Calculated properties

optB88-vdW run on defect chalcopyrite CdIn2Te4 finished: unit cell volume = 506.7 Å³, number of atoms in the cell = 14, volume per atom = 36.19 Å³
r2SCAN+rVV10 run on Ni2Al (Cmc21) finished: cell volume V (Z = 4) = 138.5 Å³
HSE run on V3B2 (P4/mbm) finished: unit-cell volume = 96.15 Å³, number of formula units Z = 2, volume per atom = 9.615 Å³
r²SCAN run on Ni2Zn2Ge (P-3m1) finished: cell volume V = 67.20 Å³, number of atoms in the cell = 5
r2SCAN+D3(BJ) run on Se (Cmcm) finished: conventional cell volume = 233.7 Å³, number of atoms in the cell = 8
GGA-PBEsol run on Al2NP (P3m1) finished: volume of the conventional unit cell = 59.77 Å³, number of atoms in the cell = 4, volume per atom = 14.94 Å³
r²SCAN run on SnTe (I41md) finished: volume of the unit cell = 264.6 Å³, number of formula units Z = 4
HSE run on A15 Mo3Pt (Pm-3n) finished: cell volume V = 122.1 Å³, number of formula units Z = 2, volume per atom = 15.26 Å³
MACE-MPA-0 (a learned potential that was trained on PBE), at its own relaxed structure and not DFT's run on cubic Laves phase LuFe2 finished: unit cell volume (24 atoms) = 370.1 Å³
GGA-PBEsol run on HfSi2O6 (C222) finished: conventional cell volume = 309.6 Å³, number of atoms in the cell = 18, volume per atom = 17.20 Å³
optB86b-vdW run on PbF4 (I4/mmm) finished: unit cell volume (Z = 2) = 150.1 Å³
r²SCAN run on Co3Ge4 (C2/m) finished: cell volume = 196.4 Å³, number of atoms in the cell = 14
r²SCAN run on YCu2GaGe (P4/nmm) finished: volume of the unit cell = 166.2 Å³, number of formula units Z = 2
vdW-DF2 run on HfAg5 (P4/mmm) finished: unit cell volume (Z = 1) = 122.9 Å³
OFR2 run on ZrSnTe (P4/nmm) finished: volume of the unit cell (6 atoms) = 143.6 Å³
PBE+D3 run on trippkeite CuAs2O4 finished: unit-cell volume = 424.5 Å³, number of formula units Z = 4